We ran r2SCAN meta-GGA on monoclinic Bi₂OF₄ (C2/c) and found that its field gradient Vzz (Bi) is -34.8 ×10²¹ V/m², its field gradient's asymmetry (Bi) is 0.61, its quadrupole coupling size (Bi) is 355 MHz, its highest NQR line (Bi) is 57.3 MHz, its field gradient Vzz (O) is -1.55 ×10²¹ V/m² and its field gradient's asymmetry (O) is 0.71. When monoclinic Ag₂Rh₃O₈ (C2/m) is calculated with r2SCAN meta-GGA, the field gradient Vzz (Ag) is 4.81 ×10²¹ V/m² and the field gradient's asymmetry (Ag) is 0.51. We ran r2SCAN+rVV10 on CsPbPSe4 (P21/m) and found that its field gradient Vzz (P) is 0.35 ×10²¹ V/m² and its field gradient's asymmetry (P) is 0.41. When barylite-2O BaBe₂Si₂O₇ is calculated with r2SCAN meta-GGA, the field gradient Vzz (Ba) is -5.52 ×10²¹ V/m², the field gradient's asymmetry (Ba) is 0.34, the quadrupole coupling size (Ba) is 31.5 MHz, the highest NQR line (Ba) is 16.1 MHz, the field gradient Vzz (Be) is -0.22 ×10²¹ V/m² and the field gradient's asymmetry (Be) is 0.45.